DFT results

Ba1 F8 In1 Na2 (space group P2/m)
functional: r²SCAN
electron mass (at 9° from a): 10 m_e
electron mass (at 9° from the normal to the ab plane): 41 m_e

FeB-type zirconium monogermanide
functional: r²SCAN
spin polarisation of the current, negative for the minority spin: 0.00 %
lowest plasma frequency of any direction: 2.29 eV
highest plasma frequency of any direction: 2.45 eV
resistivity times mean free path: 45.6 10⁻¹⁶ Ω m²
resistivity times mean free path, along the best axis: 44.2 10⁻¹⁶ Ω m²
resistivity times mean free path, along the worst axis: 47.7 10⁻¹⁶ Ω m²

ordered GeTe0.25Se0.75 (space group Pmn2_1), positive charge carriers (holes)
functional: HSE06 with spin–orbit coupling
Seebeck coefficient at 600 K (doping 1e+18 per cm³): 602 μV/K
Seebeck coefficient at 600 K (doping 1e+19 per cm³): 406 μV/K
Seebeck coefficient at 600 K (doping 1e+20 per cm³): 225 μV/K
Seebeck coefficient at 600 K (doping 1e+21 per cm³): 89 μV/K

Ge1 S7 Sb4 (space group P2_1/m)
functional: HSE06 with spin–orbit coupling
undoped conductivity over relaxation time (best conducting, 900 K): 0.00087 ×10¹⁸ per Ω m s
undoped conductivity over relaxation time (second, 900 K): 0.00017 ×10¹⁸ per Ω m s
undoped conductivity over relaxation time (third, 900 K): 5.1e-05 ×10¹⁸ per Ω m s